Computed values

GeP (R3m), at 300 K
functional: r2SCAN+rVV10
a-axis κph within one 100 nm crystallite: 25 W m-1 K-1
intragrain lattice thermal conductivity along b for a grain size of 100 nm: 25 W m-1 K-1
c-axis lattice thermal conductivity of a single 100 nm grain: 1.1 W m-1 K-1

dysprosium tungsten boride (DyWB4) (Pbam), at 300 K
functional: DFT (r2SCAN)
a-axis κph within one 100 nm crystallite: 14 W m-1 K-1
intragrain lattice thermal conductivity along b for a grain size of 100 nm: 11 W m-1 K-1
c-axis lattice thermal conductivity of a single 100 nm grain: 14 W m-1 K-1